First-principles data

WC predicts that NaGaH (R-3m) has a volume of the unit cell (hexagonal axes) of 310.2 Å³ and a number of atoms in the cell of 18.

r2SCAN gives BaHfAs2 (R-3m) a unit cell volume (hexagonal axes) of 318.4 Å³ and a number of formula units Z of 3.

r2SCAN gives intermetallic Hf2Mo (C2/m, no. 12) a cell volume of 235.9 Å³ and a number of atoms in the cell of 12.

PBEsol gives chalcopyrite CuInSe2 a volume of the conventional unit cell (16 atoms) of 385.1 Å³ and a volume per atom of 24.07 Å³.

r2SCAN predicts that intermetallic HoNi4Zn8 (I4/mmm, no. 139) has a unit cell volume of 354.6 Å³, a number of formula units Z of 2 and a volume per atom of 13.64 Å³.

r2SCAN predicts that zinc platinum ruthenium oxide (Zn2PtRu3O12) (Cmmm, no. 65) has a unit cell volume (36 atoms) of 383.4 Å³.

PBE gives Ga2AlAs3 (C222) a volume of the conventional unit cell of 568.4 Å³, a number of atoms in the cell of 24 and a volume per atom of 23.68 Å³.

r2SCAN+D3(BJ)-ATM gives scandium gallium oxide (Sc4Ga2O) (I4/mmm, no. 139) a cell volume (Z = 2) of 255.7 Å³.

PBEsol predicts that tantalum cobalt germanide (TaCoGe2) (P4/nmm, no. 129) has a unit-cell volume of 114.8 Å³ and a number of atoms in the cell of 8.

vdW-DF-cx gives intermetallic Ir2InPb (P4/mmm, no. 123) a unit cell volume of 71.81 Å³ and a number of atoms in the cell of 4.

HSE06 predicts that Ca2TiSiSe2O12 (C2, no. 5) has a conventional cell volume (Z = 2) of 413.3 Å³.

PBEsol predicts that intermetallic TaZn5 (P-62m, no. 189) has a unit cell volume of 86.54 Å³ and a number of atoms in the cell of 6.

r2SCAN predicts that LaAgSn2(P2S6)2 (P1, no. 1) has a unit cell volume of 462.6 Å³, a number of atoms in the cell of 20 and a volume per atom of 23.13 Å³.

r2SCAN gives magnesium hafnium oxide (Mg2HfO4) (C2/m, no. 12) a conventional cell volume of 176.8 Å³, a number of atoms in the cell of 14 and a volume per atom of 12.63 Å³.

HSE06 predicts that MgCd3SeTe3 (Cm, no. 8) has a unit-cell volume of 531.5 Å³, a number of formula units Z of 2 and a volume per atom of 33.22 Å³.

PBEsol gives intermetallic Au7AgCuSn3 (Imm2, no. 44) a unit cell volume (24 atoms) of 431.0 Å³.

r2SCAN gives L12 HfIr3 a unit cell volume (Z = 1) of 61.12 Å³.

PET-OMAD-S+D3(BJ) (machine-learned potential) predicts that TiSeHBr (R3m) has a volume of the conventional unit cell (hexagonal axes, Z = 3) of 184.2 Å³.

r2SCAN gives sodium lead palladium fluoride (NaPb2PdF11) (Cm, no. 8) a volume of the unit cell (30 atoms) of 465.3 Å³.

r2SCAN+rVV10 predicts that intermetallic MgTiAuAg (F-43m, no. 216) has a unit cell volume (Z = 4) of 271.0 Å³ and a volume per atom of 16.94 Å³.

r2SCAN+U gives magnesium manganese vanadium oxide (Mg2MnVO4) (R-3m, no. 166) a unit cell volume (hexagonal axes, 24 atoms) of 237.8 Å³ and a volume per atom of 9.910 Å³.

r2SCAN+U gives CrSi2O5(OH) (C2, no. 5) a unit cell volume of 449.2 Å³ and a number of atoms in the cell of 40.

LDA predicts that Er5C2N2 (C2/m, no. 12) has a volume of the unit cell of 286.2 Å³ and a number of atoms in the cell of 18.

PET-OMat-S (machine-learned potential) predicts that SrPtIn4 (Cmcm) has a unit-cell volume (Z = 4) of 608.2 Å³ and a volume per atom of 25.34 Å³.